Simulation summary

When B2 ScCu (Pm-3m) is calculated with DFT (PBEsol) (remark: doubtful), the Grüneisen parameter at 300 K is 1.571.